Simulation summary

| Crystal | Symmetry | Functional | Result |
|---|---|---|---|
| orthorhombic In3AlN4 | Cmmm | DFT (PBE) | unit cell volume 191.4 Å³; number of atoms in the cell 16 |
| vacancy-ordered double perovskite Cs2TiCl6 | - | DFT (PBE) | unit cell volume (36 atoms) 1188 Å³ |
| Ba2YCu4O8 | Cmmm | r2SCAN meta-GGA | unit cell volume (30 atoms) 402.9 Å³; volume per atom 13.43 Å³ |
| olivine-type CaMnSiO4 | - | r2SCAN+U | unit cell volume 358.4 Å³; number of formula units Z 4; volume per atom 12.80 Å³ |
| SrZnCl4 | I41/a | r2SCAN meta-GGA | unit-cell volume (24 atoms) 609.8 Å³ |
| monoclinic K2Tl2Ni3Cl10 | C2/m | r2SCAN+U | unit-cell volume 851.7 Å³; number of formula units Z 2 |
| CdHgTe2 | P-4m2 | PET-MAD-S 1.6 (machine-learned potential) | volume of the conventional unit cell (4 atoms) 141.5 Å³ |
| LiScHfS3 | P3m1 | r2SCAN meta-GGA | unit cell volume (6 atoms) 105.1 Å³ |
| hexagonal LiZnSb | P63mc | PET-OMAD-S (machine-learned potential) | unit-cell volume 118.5 Å³; number of formula units Z 2; volume per atom 19.75 Å³ |
| orthorhombic Lu2Fe4SnGeSi2 | Amm2 | r2SCAN meta-GGA | cell volume V 332.2 Å³; number of formula units Z 2 |
| rhombohedral Rb2La2S3 | R-3m | r2SCAN+rVV10 | cell volume (hexagonal axes, Z = 3) 722.0 Å³; volume per atom 34.38 Å³ |
| pyroxmangite (MnSiO3) | P-1 | r2SCAN+U | unit cell volume (Z = 14) 811.3 Å³ |
| SrNiCuAl | R3m | r2SCAN meta-GGA | volume of the unit cell (hexagonal axes, Z = 3) 244.2 Å³ |
| rhombohedral Na2Cd2S3 | R-3m | HSE06+D3 | volume of the conventional unit cell (hexagonal axes) 414.3 Å³; number of formula units Z 3 |
| orthorhombic WAl2B2 | Imm2 | MACE-MPA-0 (machine-learned potential) | conventional cell volume 124.3 Å³; number of formula units Z 2 |
| rhombohedral KSbTe2 | R-3m | r2SCAN meta-GGA | unit-cell volume (hexagonal axes) 430.3 Å³; number of atoms in the cell 12; volume per atom 35.86 Å³ |
| rhombohedral Al2AsP | R3m | DFT (PBEsol) | volume of the conventional unit cell (hexagonal axes, 24 atoms) 518.8 Å³ |
| trigonal AuGeAs | P3m1 | HSE06 hybrid DFT | conventional cell volume 57.42 Å³; number of formula units Z 1 |
| tetragonal LaNaTi2O6 | P4/mmm | MACE-MPA-0 (machine-learned potential) | volume of the unit cell (Z = 1) 119.6 Å³; volume per atom 11.96 Å³ |
| Ni4BeAlSi4 | P-3m1 | r2SCAN meta-GGA | unit cell volume 118.8 Å³; number of atoms in the cell 10 |
| orthorhombic BaIn2Te2S2 | Cccm | r2SCAN+rVV10 | unit cell volume (Z = 4) 935.5 Å³ |
| monoclinic Be2Sn2P3Bi | C2 | r2SCAN meta-GGA | conventional cell volume 355.1 Å³; number of atoms in the cell 16 |
| trigonal TiSn3S7Te | P3m1 | rev-vdW-DF2 | unit cell volume 277.1 Å³; number of atoms in the cell 12; volume per atom 23.09 Å³ |
| triclinic C10H10Cl2HgN6O2 | P-1 | rVV10 | conventional cell volume (31 atoms) 338.2 Å³ |
| zavaritskite (BiOF) | - | rev-vdW-DF2 | volume of the conventional unit cell 88.02 Å³; number of atoms in the cell 6; volume per atom 14.67 Å³ |
| rhombohedral KLuO2 | R-3m | HSE06 hybrid DFT | cell volume V (hexagonal axes, 12 atoms) 184.4 Å³ |
| cubic Ni2CuSn | Fm-3m | MACE-MPA-0 (machine-learned potential) | unit-cell volume 213.3 Å³; number of atoms in the cell 16 |
| hexagonal Ti4CP2 | P-62m | SevenNet-l3i5 (machine-learned potential) | unit cell volume (21 atoms) 287.6 Å³; volume per atom 13.69 Å³ |
| rhombohedral CaTi3N4 | R-3m | r2SCAN meta-GGA | volume of the unit cell (hexagonal axes, Z = 3) 249.8 Å³ |
| orthorhombic LuVO4 | Cmcm | r2SCAN meta-GGA | unit-cell volume 343.0 Å³; number of formula units Z 4; volume per atom 14.29 Å³ |
| rhombohedral V7Cr6 | R-3m | DFT (PBEsol) | unit cell volume (hexagonal axes) 485.8 Å³; number of atoms in the cell 39; volume per atom 12.46 Å³ |
| pyrochlore AgSbO3 | - | DFT (PBEsol) | unit cell volume (80 atoms) 1091 Å³ |